formula  space group  functional  unit cell volume (Z = 1) [Å³]  volume per atom [Å³]
Ge5C  P3m1, no. 156  DFT (PBEsol)  114.6  19.10